SnGe₇ (space group No. 156) / r2SCAN meta-GGA / volume of the unit cell: 194.5 Å³ / number of formula units Z: 1 / volume per atom: 24.31 Å³
Sc2Pd2Au (space group P4/mbm) / r2SCAN meta-GGA / volume of the conventional unit cell (10 atoms): 181.3 Å³ / volume per atom: 18.13 Å³
NbLi₃S₂Te₂ (space group No. 35) / PET-OMat-S (machine-learned potential) / volume of the conventional unit cell: 427.5 Å³ / number of atoms in the cell: 16
AuRbH₂I₄ (space group No. 23) / r²SCAN+D4 / cell volume V (Z = 2): 533.3 Å³